First-principles data

Within PBEsol, BiTeO (I4/mmm, tetragonal) (remark: without LO-TO splitting) is found to have a highest zone-center phonon frequency of 352 cm⁻¹.

Within r²SCAN with HSE06 band edges, an arsenic vacancy defect in LaZn3As3 (Pnma, orthorhombic) (4c site at fractional coordinates (0.14, 0.25, 0.57), growth optimized for forming this defect) (remark: further charges may be stable) is found to have a formation energy with Fermi level in mid gap of 1.41 eV.